Calculated properties

## TlPbBr<sub>3</sub> (I4/mcm)
HSE06 results
unit cell volume (20 atoms): 776.5 Å³